Simulation summary

tetragonal HfRuRh2In2 (P4/nmm, tetragonal) by DFT-r2SCAN → net moment 0.00 μB/formula unit
tetragonal ThTiO4 (I4_1/a, tetragonal) by r²SCAN+rVV10 → net moment 0.00 μB/formula unit